DFT results

Within DFT (r2SCAN), Co2Ni2Pt [C2/m] is found to have a mean Bader charge (Co) of 0.32 e, a mean Bader charge (Ni) of 0.08 e and a mean Bader charge (Pt) of -0.81 e.